Sr2VN3 [C2/c], La on Sr's site, site 8f at 0.25 0.11 0.42, in the growth that favours it most by r2SCAN with HSE06 band edges (remark: further charges may be stable) -> defect formation energy at mid-gap -1.17 eV
Cu6Zn3Sn3Se4S8 [Cm] by r2SCAN meta-GGA -> G 29.9 GPa, Young's modulus E 79.0 GPa, Poisson's coefficient ν 0.32, density 5.00 g/cm^3, bulk modulus 72.6 GPa, AU 0.91
CoRhTeO₆ [P-31c] by r2SCAN+U -> product of resistivity and electron mean free path along the least favourable axis 66.3 ×10⁻¹⁶ Ω m², degree of spin polarization of the current -100 %
PbH₃Br [Cmc2₁] by rVV10 -> lowest q = 0 optical phonon frequency ν_opt (minus sign if imaginary) 23.55 cm^-1
Li2Ca3Br8 [Cmce] by r2SCAN+rVV10 shifted to the HSE06 gap -> refractive index in the long-wavelength limit 1.74, electronic part of the relative permittivity (εel) 3.04, refractive index at 589 nm 1.77, zero-frequency electronic birefringence Δn(0) 0.010, optical birefringence at 589 nm 0.011, Abbe number Vd 36
Tl₃Cd₂NiF₉ [P-3m1] by r2SCAN+U -> principal component of the electric field gradient at the cadmium site -0.40 ×10²¹ V/m², EFG asymmetry (Cd) 0.03, principal component of the electric field gradient at the nickel site 0.015 ×10²¹ V/m², EFG asymmetry (Ni) 0.09, magnitude of the Ni quadrupole coupling constant 0.059 MHz, maximum nickel nuclear quadrupole resonance (NQR) frequency 0.029 MHz
ordered Hf₀.₂₅Zr₀.₇₅O₂ [P-1], (1 1 2)-oriented surface, top layer 2 O, then 2 O and 2 O, from the bulk band edges by r2SCAN meta-GGA -> surface ionization potential (IP) 7.14 eV
Y₄Se₇ [P-42m] by r2SCAN meta-GGA -> G 40.8 GPa, Young's modulus E 104 GPa, Poisson's coefficient ν 0.27, density 5.68 g/cm^3, bulk modulus 75.8 GPa, AU 0.04